Computed values

formula & symmetry & theory & result \\
\hline
ferrous oxide (FeO) & P-62m & r²SCAN+U & volume of the conventional unit cell 122.5 Å³; number of formula units Z 6 \\
BiYOSe2 & P-3m1 & r²SCAN+rVV10 & cell volume V 230.9 Å³; number of formula units Z 2; volume per atom 23.09 Å³ \\
CrFeNa2S4 & P2/m & r2SCAN & cell volume 144.7 Å³; number of formula units Z 1 \\
lanthanum niobate (LaNbO4) & P-4m2 & RPBE & volume of the unit cell (6 atoms) 79.27 Å³ \\